## Sr2CoO4 (space group I4/mmm)
DFT-r2SCAN results
remark: the magnetic order is undecided
largest site-resolved magnetic moment: 1.69 μ_B
magnetic polarization J: 0.26 T
absolute value of the spin polarization at EF: 66 %
energy of the lowest non-ferromagnetic order relative to the ferromagnetic state: 0.0 meV per magnetic atom